Calculated properties

| crystal | space group | method | remark | net magnetic moment [μB per formula unit] |
|---|---|---|---|---|
| Na2AuBi | P63/mmc | r2SCAN | - | 0.00 |
| Ru6CoNi3 | P4mm | SOGGA | doubtful; another spin order may be lower | 0.95 |
| SnSbTe2I | P321, No. 150 | r²SCAN+rVV10 | - | 0.00 |
| Mg2Zr3 | P-3m1, No. 164 | BEEF-vdW | - | 0.00 |
| K7Gd4Cu4Mo8O40 | P1, No. 1 | r2SCAN | the magnetic order is undecided | 28.66 |
| Ra2MoO5 | Pna21 | HSE06 | - | 0.00 |
| PtPaSe | P4/nmm, No. 129 | r²SCAN+rVV10 | the magnetic order is undecided | 0.8 |
| RhAu | I41/amd | LDA | - | 0.26 |